DFT results

1. tetragonal Au5CaZn(101) surface (I-4m2, No. 119), top layer Zn, then 2 Au: DFT (r2SCAN) work function φ 4.48 eV
2. trigonal Co2O6Sb (P-31m, No. 162): DFT (r2SCAN) shear modulus 131 GPa, Young's modulus of elasticity 335 GPa
3. rhombohedral BaMoO3 (R-3m, No. 166), double counting: following, bands: r2scan, kelvin: 600: r²SCAN+DMFT at 600 K spectral weight on magnetic ions normalised to the total at the poorer edge of the DMFT energy gap, assigned 0 if there is no gap or a broad band sets it 0.00 %
4. cubic xenon (Fm-3m, No. 225), at 4 GPa: mTASK electron effective mass m* 0.46 mₑ
5. LaPt2In5 (Immm): DFT (r2SCAN) formation energy per atom -0.67 eV/atom
6. triclinic CuNbO3 (P-1, No. 2): r²SCAN shifted to the HSE06 gap long-wavelength index of refraction 2.53, high-frequency dielectric constant ε∞ 6.39, refractive index at a wavelength of 589 nm 2.87, Δn(λ → ∞) 0.335, birefringence (λ = 589 nm) 0.685, direct optical absorption onset E_onset at 1 μm⁻¹ 2.55 eV
7. monoclinic CoGeZr2 (P21/m, No. 11): DFT-PBEsol lowest zone-center optical phonon frequency (negative if imaginary) 94.66 cm^-1
8. rhombohedral AsBa2Cl (R-3m, No. 166): r²SCAN+rVV10 formation energy per atom -2.03 eV/atom
9. rhombohedral DyKTe2 (R-3m, No. 166), H_{i}: r²SCAN+rVV10, against HSE06's band edges (remark: 4f levels left out) donor depth below Ec 1.06 eV, acceptor level above the VBM 0.85 eV, energy separation between the deepest defect level and the nearest band edge 0.85 eV
10. orthorhombic Ba4GaO8Ta (Cmmm, No. 65), 300 K: DFT (r2SCAN) phonon thermal conductivity (κph) 4.4 W m-1 K-1, isotopically pure lattice thermal conductivity 4.4 W m-1 K-1, κ_lat (grain size 100 nm) 3.1 W m-1 K-1, lattice thermal diffusivity αL 2.0 mm²/s, volumetric specific heat at constant volume 2.23 MJ/(m³ K), heat-capacity-weighted anharmonic phonon linewidth as a percentage of frequency 2.5
11. gamma-BIBO, Be_{B}, atomic position 4e: 0.32, 0.66, 0.79: r²SCAN with HSE06 band edges (remark: further charges may be stable) number of singly occupied orbitals in the 0 charge state 1, number of singly occupied orbitals in the -1 charge state 0.00
12. monoclinic B2Ba3S6 (C2/c, No. 15): r²SCAN+rVV10 energy above the convex hull 11 meV per atom, E_coh per atom 5.11 eV/atom, volumetric mass density 3.60 g/cm³
13. hexagonal C2GaHf4Te (P-6m2, No. 187): DFT (r2SCAN) Vzz(Ga) -17.5 ×10²¹ V/m², η of the EFG at Ga 0.00, abs(CQ) for Ga 72.5 MHz, highest Ga NQR frequency 36.3 MHz, Vzz(C) 0.16 ×10²¹ V/m², η of the EFG at C 0.00
14. rhombohedral Ca4N8Pu3Ru (R-3m, No. 166): DFT (r2SCAN) mean atomic volume 13.9 Å³ per atom
15. orthorhombic Ca6Pd5 (Immm, No. 71): DFT (r2SCAN) mean Bader charge on calcium atoms 1.31 e, mean Bader charge on palladium atoms -1.57 e
16. orthorhombic Ge2Ni3Rh (Pmc21, No. 26): DFT (r2SCAN) ⟨V_Bader⟩(Ni) 11.2 Å³, ⟨V_Bader⟩(Rh) 15.3 Å³, ⟨V_Bader⟩(Ge) 12.6 Å³
17. monoclinic CoCuF6Sr (C2, No. 5): r²SCAN+U shortest Cu–F bond length 1.92 Å, shortest Co–F bond length 1.99 Å, shortest Sr–F bond length 2.41 Å
18. tetragonal As4La2Ni3Pd (P-4m2, No. 115): DFT (r2SCAN) B0 122 GPa
19. monoclinic LiO8Ta3 (C2/c, No. 15), H_{i}: DD-RSH-CAM full width at half maximum of the emission band at 300 K for hole capture at charge 0 0.62 eV
20. rhombohedral Cd7O3Te4 (R3m, No. 160): MACE-MPA-0 (machine-learned potential) mean atomic volume 27.2 Å³ per atom
21. rhombohedral AuMg4PtRh2 (R-3m, No. 166): mBEEF (remark: doubtful: it includes the strain energy of another functional's geometry) formation energy per atom -0.76 eV/atom
22. monoclinic HfLa2MgO6 (C2/m, No. 12): DFT (r2SCAN) formation energy per atom -3.62 eV/atom
23. rhombohedral As3La8NTe4 (R-3m, No. 166): r²SCAN+rVV10 Vzz(As) -1.17 ×10²¹ V/m², η of the EFG at As 0.51, abs(CQ) for As 8.81 MHz, highest As NQR frequency 4.59 MHz, Vzz(N) 0.20 ×10²¹ V/m², η of the EFG at N 0.00
24. hexagonal B4Ir3Sc (P63/m, No. 176): DFT (r2SCAN) mean on-site interatomic force constant (IFC) for Sc 191 N/m, mean on-site interatomic force constant (IFC) for Ir 297 N/m, mean on-site interatomic force constant (IFC) for B 186 N/m